{"compound": "Ta2Mo2C3", "space_group": "#12", "method": "r2SCAN+D3(BJ)", "unit-cell volume (14 atoms) [Å³]": 164.8, "volume per atom [Å³]": 11.77}
{"compound": "Mg3AlB8", "space_group": "#191", "method": "DFT-r2SCAN", "unit-cell volume [Å³]": 110.8, "number of formula units Z": 1}
{"compound": "HfTaC2", "space_group": "P4/mmm", "method": "PET-OMAD-S (machine-learned potential)", "unit-cell volume (Z = 1) [Å³]": 46.00}
{"compound": "wurtzite cadmium monoxide", "space_group": "#186", "method": "DFT-HSE06", "unit-cell volume (Z = 2) [Å³]": 65.24}
{"compound": "Ga4InAsP4", "space_group": "#5", "method": "GFN1-xTB (tight binding)", "unit-cell volume [Å³]": 463.2, "number of formula units Z": 2, "volume per atom [Å³]": 23.16}
{"compound": "CuPH4", "space_group": "#65", "method": "rev-vdW-DF2", "unit-cell volume [Å³]": 98.34, "number of formula units Z": 2}
{"compound": "In4S5Te", "space_group": "#12", "method": "LC-ωPBE+SOC", "unit-cell volume [Å³]": 468.8, "number of formula units Z": 2, "volume per atom [Å³]": 23.44}
{"compound": "Hf6CoPt", "space_group": "#200", "method": "DFT-PBEsol", "unit-cell volume [Å³]": 147.8, "number of formula units Z": 1}